TaMn2Co3 (space group #65) by r2SCAN -> formation enthalpy -0.24 eV atom⁻¹
In40O60 glass, selenium atom occupying an indium site, mean over sites, Fermi level at the valence band's top, against trigonal Se and tetragonal In by r2SCAN (remark: the same calculation in HSE06 failed its lab check; a learned potential made the glass) -> E_form for charge state +3 1.37 eV, E_form for charge state +2 1.93 eV, E_form for charge state +1 1.80 eV, E_form for charge state 0 4.01 eV